Simulation summary

Task: estimate the DFT-r2SCAN result for In₂GeS (No. 122).
Answer: unit cell volume 444.8 Å³ and number of atoms in the cell 16

Task: estimate the DFT-PBEsol result for TbScNb₂O₈ (No. 5).
Answer: unit cell volume (24 atoms) 276.2 Å³

Task: estimate the DFT-r2SCAN result for ScB2 (Fd-3m).
Answer: unit cell volume 228.5 Å³, number of formula units Z 8 and volume per atom 9.520 Å³

Q: What does DFT-r2SCAN give for V4MoWNi2 (Cmmm)?
A: The unit cell volume (16 atoms) is 210.7 Å³ and the volume per atom is 13.17 Å³.

Task: estimate the DFT-HSE06 result for KNO₃ (No. 155).
Answer: unit cell volume (hexagonal axes, Z = 3) 267.0 Å³

Q: What does DFT-r2SCAN give for NaYNiWO₆ (No. 4)?
A: The unit cell volume (20 atoms) is 225.2 Å³.

Task: estimate the DFT-r2SCAN result for Ca₅Ge₃O (No. 140).
Answer: unit cell volume 880.6 Å³, number of formula units Z 4 and volume per atom 24.46 Å³

Q: What does PET-OMat-S (machine-learned potential) give for antiperovskite Co₃GaN?
A: The unit cell volume (Z = 1) is 52.67 Å³.